{"compound": "Ag6Mo10O33", "space_group": "P-1", "method": "r2SCAN0", "volume of the unit cell [Å³]": 651.2, "number of atoms in the cell": 49}
{"compound": "Hf1 O5 W1", "space_group": "I4mm", "method": "GGA-PBE", "unit-cell volume [Å³]": 274.1, "number of atoms in the cell": 14}
{"compound": "Ta2AsP", "space_group": "Imm2", "method": "SevenNet-l3i5 (machine-learned potential)", "volume of the unit cell [Å³]": 135.1, "number of atoms in the cell": 8, "volume per atom [Å³]": 16.89}
{"compound": "MnPt3Si", "space_group": "P4/nmm", "method": "GGA-PBE", "cell volume V (Z = 2) [Å³]": 153.5, "volume per atom [Å³]": 15.35}
{"compound": "C1 Ga2 Mo2", "space_group": "P63/mmc", "method": "PET-OMAD-S (machine-learned potential)", "volume of the unit cell (Z = 2) [Å³]": 141.6, "volume per atom [Å³]": 14.16}
{"compound": "Cd1 In2 La3 Mg3 Sc3", "space_group": "Imm2", "method": "r²SCAN", "cell volume V [Å³]": 640.4, "number of formula units Z": 2}
{"compound": "Ag1 Ca3 In2", "space_group": "P4/mmm", "method": "LAK", "conventional cell volume [Å³]": 172.4, "number of atoms in the cell": 6}
{"compound": "YFe3Co2", "space_group": "P6/mmm", "method": "GGA-PBE", "volume of the conventional unit cell [Å³]": 86.52, "number of formula units Z": 1}
{"compound": "Al1 Nb2 W3", "space_group": "P4/mmm", "method": "SCAN+rVV10", "conventional cell volume (6 atoms) [Å³]": 96.54}
{"compound": "cubic double perovskite Sr2MgTeO6", "method": "r²SCAN", "conventional cell volume [Å³]": 497.2, "number of atoms in the cell": 40}
{"compound": "C1 Fe2 Ga2 Y1", "space_group": "P4/mmm", "method": "PET-OMat-S (machine-learned potential)", "cell volume V [Å³]": 82.11, "number of formula units Z": 1, "volume per atom [Å³]": 13.68}
{"compound": "Fr2 O3 Pb1", "space_group": "Cmcm", "method": "r²SCAN", "unit cell volume [Å³]": 570.5, "number of atoms in the cell": 24, "volume per atom [Å³]": 23.77}